With r2SCAN, we obtain for LaSnO in P4/nmm, no. 129 a spectral width of the hyperbolic regime of 0.54 eV and an avg. Im ε<sub>inter</sub> for λ from 800 to 2500 nm of 10.
With r2SCAN, we obtain for Sr<sub>2</sub>Ir<sub>2</sub>GaSn<sub>3</sub> in Cm, no. 8 a spectral width of the hyperbolic regime of 0.00 eV and an avg. Im ε<sub>inter</sub> for λ from 800 to 2500 nm of 27.
With r2SCAN, we obtain for Cu<sub>5</sub>Sn in Cmmm, no. 65 a spectral width of the hyperbolic regime of 0.00 eV and an avg. Im ε<sub>inter</sub> for λ from 800 to 2500 nm of 20.
Calculations on PdInSn<sub>3</sub> in C2/m, no. 12 with r2SCAN yield a spectral width of the hyperbolic regime of 0.00 eV and an avg. Im ε<sub>inter</sub> for λ from 800 to 2500 nm of 76.
Calculations on ScAg<sub>7</sub>Zn<sub>5</sub> in Imm2, no. 44 with r2SCAN yield a spectral width of the hyperbolic regime of 0.00 eV and an avg. Im ε<sub>inter</sub> for λ from 800 to 2500 nm of 57.
Calculations on La<sub>2</sub>Mg<sub>4</sub>NiRu in Amm2, no. 38 with r2SCAN yield a spectral width of the hyperbolic regime of 0.00 eV and an avg. Im ε<sub>inter</sub> for λ from 800 to 2500 nm of 39.
Calculations on Er<sub>5</sub>Au<sub>2</sub>Bi in I4/mcm, no. 140 with r2SCAN yield a spectral width of the hyperbolic regime of 0.00 eV and an avg. Im ε<sub>inter</sub> for λ from 800 to 2500 nm of 34.
With r2SCAN, we obtain for Ta14NbSn in Cmmm a spectral width of the hyperbolic regime of 0.00 eV and an avg. Im ε<sub>inter</sub> for λ from 800 to 2500 nm of 44.
With r2SCAN, we obtain for Ti<sub>4</sub>InBiN<sub>2</sub> in P-6m2, no. 187 a spectral width of the hyperbolic regime of 0.00 eV and an avg. Im ε<sub>inter</sub> for λ from 800 to 2500 nm of 37.
Calculations on Ni<sub>6</sub>Cu<sub>5</sub>Sb in P2/m, no. 10 with r2SCAN yield a spectral width of the hyperbolic regime of 0.00 eV and an avg. Im ε<sub>inter</sub> for λ from 800 to 2500 nm of 39.
With r2SCAN, we obtain for Y<sub>3</sub>Ag<sub>3</sub>Zn<sub>8</sub> in Immm, no. 71 a spectral width of the hyperbolic regime of 0.00 eV and an avg. Im ε<sub>inter</sub> for λ from 800 to 2500 nm of 51.
With r2SCAN, we obtain for Sr<sub>2</sub>Cu<sub>3</sub>Au in Fmmm, no. 69 a spectral width of the hyperbolic regime of 0.00 eV and an avg. Im ε<sub>inter</sub> for λ from 800 to 2500 nm of 19.
Calculations on ScTiAl in P6<sub>3</sub>/mmc, no. 194 with r2SCAN yield a spectral width of the hyperbolic regime of 0.00 eV and an avg. Im ε<sub>inter</sub> for λ from 800 to 2500 nm of 33.
Calculations on Sc<sub>5</sub>Sn in Cmmm, no. 65 with r2SCAN yield a spectral width of the hyperbolic regime of 0.00 eV and an avg. Im ε<sub>inter</sub> for λ from 800 to 2500 nm of 35.
Calculations on PdZr<sub>6</sub>N<sub>4</sub> in Cmcm, no. 63 with r2SCAN yield a spectral width of the hyperbolic regime of 0.00 eV and an avg. Im ε<sub>inter</sub> for λ from 800 to 2500 nm of 44.
With r2SCAN, we obtain for Sr2MgPd2 in Fdd2 a spectral width of the hyperbolic regime of 0.00 eV and an avg. Im ε<sub>inter</sub> for λ from 800 to 2500 nm of 38.
With r2SCAN, we obtain for Mg<sub>4</sub>Ag<sub>3</sub>Zn<sub>2</sub> in C2/m, no. 12 a spectral width of the hyperbolic regime of 0.00 eV and an avg. Im ε<sub>inter</sub> for λ from 800 to 2500 nm of 30.
With r2SCAN, we obtain for Sc<sub>2</sub>Ag<sub>2</sub>Ga<sub>3</sub> in Cmcm, no. 63 a spectral width of the hyperbolic regime of 0.00 eV and an avg. Im ε<sub>inter</sub> for λ from 800 to 2500 nm of 34.
Calculations on Ti<sub>3</sub>CoPd<sub>2</sub> in P4/mmm, no. 123 with r2SCAN yield a spectral width of the hyperbolic regime of 0.00 eV and an avg. Im ε<sub>inter</sub> for λ from 800 to 2500 nm of 42.
With r2SCAN, we obtain for Y<sub>2</sub>NiPd in P2<sub>1</sub>/m, no. 11 a spectral width of the hyperbolic regime of 0.00 eV and an avg. Im ε<sub>inter</sub> for λ from 800 to 2500 nm of 28.
Calculations on La<sub>2</sub>AgC<sub>2</sub> in C2/c, no. 15 with r2SCAN yield a spectral width of the hyperbolic regime of 0.00 eV and an avg. Im ε<sub>inter</sub> for λ from 800 to 2500 nm of 21.
With r2SCAN, we obtain for Ca<sub>2</sub>Pt<sub>4</sub>ZnGa<sub>3</sub> in P-4m2, no. 115 a spectral width of the hyperbolic regime of 0.00 eV and an avg. Im ε<sub>inter</sub> for λ from 800 to 2500 nm of 45.
Calculations on Rh<sub>2</sub>TaIn in P4/mmm, no. 123 with r2SCAN yield a spectral width of the hyperbolic regime of 0.00 eV and an avg. Im ε<sub>inter</sub> for λ from 800 to 2500 nm of 30.
With r2SCAN, we obtain for Y3Pd2Pt in P21/m a spectral width of the hyperbolic regime of 0.00 eV and an avg. Im ε<sub>inter</sub> for λ from 800 to 2500 nm of 33.
With r2SCAN, we obtain for Sr2PdAu4Ge3 in P-4m2 a spectral width of the hyperbolic regime of 0.00 eV and an avg. Im ε<sub>inter</sub> for λ from 800 to 2500 nm of 26.
With r2SCAN, we obtain for LaNiPdZn in R3m, no. 160 a spectral width of the hyperbolic regime of 0.00 eV and an avg. Im ε<sub>inter</sub> for λ from 800 to 2500 nm of 36.
Calculations on Y<sub>2</sub>Mg<sub>6</sub>Zr in P6/mmm, no. 191 with r2SCAN yield a spectral width of the hyperbolic regime of 0.00 eV and an avg. Im ε<sub>inter</sub> for λ from 800 to 2500 nm of 39.
Calculations on BaPd<sub>2</sub>SnAs in I4/mmm, no. 139 with r2SCAN yield a spectral width of the hyperbolic regime of 0.00 eV and an avg. Im ε<sub>inter</sub> for λ from 800 to 2500 nm of 26.
Calculations on Sn6AsTe3Se2 in C2/m with r2SCAN+rVV10 yield a spectral width of the hyperbolic regime of 0.00 eV and an avg. Im ε<sub>inter</sub> for λ from 800 to 2500 nm of 21.
With r2SCAN, we obtain for Th<sub>5</sub>AsS<sub>4</sub> in Immm, no. 71 a spectral width of the hyperbolic regime of 0.00 eV and an avg. Im ε<sub>inter</sub> for λ from 800 to 2500 nm of 28.
Calculations on YTe<sub>3</sub> in Cmcm, no. 63 with r2SCAN+rVV10 yield a spectral width of the hyperbolic regime of 1.92 eV and an avg. Im ε<sub>inter</sub> for λ from 800 to 2500 nm of 17.
With r2SCAN, we obtain for Pd<sub>3</sub>Au in I4/mmm, no. 139 a spectral width of the hyperbolic regime of 0.00 eV and an avg. Im ε<sub>inter</sub> for λ from 800 to 2500 nm of 55.